{"compound": "cubic Sc3AlO (scandium aluminum oxide)", "space_group": "Pm-3m", "system": "spin-orbit: if heavy", "method": "DFT-r2SCAN", "Allen-Dynes logarithmic average frequency ωln (r2SCAN, any SOC correction included) [meV]": 25.2, "London magnetic penetration depth of the defect-free crystal (r2SCAN plus any SOC correction) [nm]": 63, "ξ_clean (r²SCAN, incl. spin-orbit coupling correction, if any) [nm]": 684, "r2SCAN λ⟨ω²⟩ with spin-orbit correction where applied [meV²]": 368}